DFT results

At the GGA-PBEsol level, orthorhombic La1 O1 Se1 (Cmce) (remark: doubtful) shows a harmonic average of the effective mass of holes over crystal directions of 0.554 mₑ.
At the r2SCAN+U+rVV10 level, triclinic Br8 Cu2 Mn1 (P1̄) shows a hole effective mass mh* at 9° to the [11̄1] axis of 1.1 mₑ, a hole effective mass mh* at 19° to the [011] axis of 10 mₑ and a hole effective mass mh* at 18° to the [111̄] axis of 15 mₑ.
According to r²SCAN, trigonal Mg1 S1 Se1 Zn1 (P3m1) (remark: signs depend on the cell's orientation) has a lattice contribution to the linear electro-optic coefficient r22 of 0.33 pm/V, a lattice contribution to the linear electro-optic coefficient r33 of -0.35 pm/V, a lattice contribution to the linear electro-optic coefficient r13 of -0.05 pm/V and a lattice contribution to the linear electro-optic coefficient r51 of 0.17 pm/V.
According to r2SCAN+rVV10, cubic ErSb(100)/tetragonal InGaP₂(100) [zincblende (110)] has a closest atomic contact across the interface of 2.58 Å and an interface dipole (ID) of -0.53 eV.